- Si: silicon with 1 B and 2 Zn added, and 1 Si removed, in charge state +1, structure a157de: PBEsol net change in energy since the start -1.94 eV